Simulation summary

## ordered Ga₀.₂₅Al₀.₇₅N in P6₃mc
r²SCAN results
conventional cell volume: 170.4 Å³
number of atoms in the cell: 16

## Ag₃AuSb₄Te₄ in Cm
GGA-PBEsol results
cell volume V (Z = 2): 636.4 Å³
volume per atom: 26.52 Å³

## Ta2Ru in I4/mcm
LDA results
unit cell volume (12 atoms): 199.0 Å³

## NaLi₂H₃ in P3̄m1
r2SCANh results
cell volume (6 atoms): 59.46 Å³

## HgNiF₅ in C2/c
r2SCAN+U results
cell volume V (28 atoms): 370.4 Å³

## GdZnPO in R3̄m
GGA-PBEsol results
unit cell volume (hexagonal axes, 24 atoms): 393.7 Å³

## TiNbTe₄ in P2/m
r2SCAN+rVV10 results
volume of the unit cell: 163.4 Å³
number of formula units Z: 1

## HfCo₃ in Pm3̄m
r²SCAN results
volume of the conventional unit cell: 50.84 Å³
number of atoms in the cell: 4

## TaPt₂ in Cmcm
r²SCAN results
volume of the unit cell: 193.4 Å³
number of atoms in the cell: 12
volume per atom: 16.12 Å³

## CaY2Ag2Au in I4mm
r2SCAN+SOC results
conventional cell volume: 570.7 Å³
number of atoms in the cell: 24

## Cu2HgSiTe2S2 in C2
r2SCAN+rVV10 results
volume of the conventional unit cell: 367.5 Å³
number of atoms in the cell: 16

## ordered Si₀.₅Ge₀.₅ in P4₁22
WC results
cell volume: 171.4 Å³
number of atoms in the cell: 8
volume per atom: 21.42 Å³

## HfZrCN in P2₁/m
SevenNet-l3i5 (machine-learned potential) results
volume of the conventional unit cell (Z = 2): 99.44 Å³

## C₈H₈I₄ in P2₁/c
r2SCAN+rVV10+SOC results
unit-cell volume: 603.9 Å³
number of formula units Z: 2
volume per atom: 15.10 Å³

## CoNiGe4 in R-3m
LDA results
unit-cell volume (hexagonal axes, Z = 3): 258.4 Å³

## SrAs₂O₆ in P3̄1m
GGA-PBE results
unit cell volume: 117.9 Å³
number of formula units Z: 1

## In₃NPSb in P3m1
GGA-PBEsol results
volume of the unit cell (6 atoms): 146.7 Å³

## orthorhombic molybdenum hexafluoride
r2SCAN+rVV10 results
unit cell volume: 374.6 Å³
number of formula units Z: 4

## BaPt₄Si₂ in P4/mmm
r²SCAN results
conventional cell volume: 139.4 Å³
number of atoms in the cell: 7

## Y₈CoAgAu in Cm
GGA-PBEsol results
volume of the unit cell: 557.6 Å³
number of atoms in the cell: 22

## TaSbAs in C2/m
r²SCAN results
volume of the unit cell: 243.2 Å³
number of atoms in the cell: 12

## Ba₃HfZr₂P₆ in C2/m
vdW-DF3-opt1 results
conventional cell volume (Z = 2): 578.9 Å³

## Tl9GaTi3O12 in Pm
r²SCAN results
unit cell volume: 483.8 Å³
number of atoms in the cell: 25

## Ge2N2O in Cmc21
GGA-PBE results
unit cell volume: 285.2 Å³
number of formula units Z: 4
volume per atom: 14.26 Å³